Zr2Ni2GaSb (space group I-42d), electrons by r2SCAN with spin–orbit coupling (remark: The undoped crystal's own electrons and holes change the coefficient by 10 μV/K or more up to 10¹⁸ per cm³ at 600 K and up to 10¹⁹ at 900 K, and the second set's often at heavier doping and lower temperature too. Those values hang on the gap, and on giving electrons and holes the same relaxation time. HSE06 gives these bands a gap of 0.71 eV) => Seebeck coefficient S at T = 600 K and doping concentration 1e+18 cm⁻³ -582 uV/K, Seebeck coefficient S at T = 600 K and doping concentration 1e+19 cm⁻³ -464 uV/K, Seebeck coefficient S at T = 600 K and doping concentration 1e+20 cm⁻³ -269 uV/K, Seebeck coefficient S at T = 600 K and doping concentration 1e+21 cm⁻³ -99 uV/K
HgCd₂Te₃ (space group Cc, #9) by r2SCAN+rVV10 => elastic stiffness C46 -5.6 GPa
TiMo (space group Fd-3m) by GGA-PBEsol (remark: doubtful) => Fermi-surface average of v_F 3.898 10⁵ m/s
LaInTeO₆ (space group P3̄1c, #163), T = 600 K by r2SCAN meta-GGA => κ_L along a 3.2 W m-1 K-1, LTC along the b-axis 3.2 W m-1 K-1, κ_lat (c axis) 2.5 W m-1 K-1